First-principles data

r²SCAN+rVV10 with HSE06 band edges predicts that Ag on In's site in AgIn2SbTe2 [Cmc21] (in the growth that favours it most) (remark: further charges may be stable) has a defect formation energy ΔHD,q (q = -1, EF = EV) of 0.92 eV and a defect formation energy ΔHD,q (q = -2, EF = EV) of 1.21 eV.

r²SCAN+rVV10 predicts that I4/mcm CuAl2(101) on C2/m Ga2O3(100) (remark: this method failed a lab check: work of separation) has an interfacial work of separation of 0.89 J m-2.

r2SCAN gives GaMnTiC [#164] an electric field gradient (EFG) Vzz at titanium nuclei of 2.35 ×10²¹ V/m², an asymmetry parameter of the electric field gradient at Ti of 0.00, a magnitude of the Ti quadrupole coupling constant of 14.1 MHz, a highest ν_NQR(Ti) of 3.01 MHz, an electric field gradient (EFG) Vzz at manganese nuclei of -1.30 ×10²¹ V/m² and an asymmetry parameter of the electric field gradient at Mn of 0.00.

r2SCAN predicts that ordered Cd₀.₂₅Zn₀.₇₅O [#31] has an average ħω_LO of 64 meV.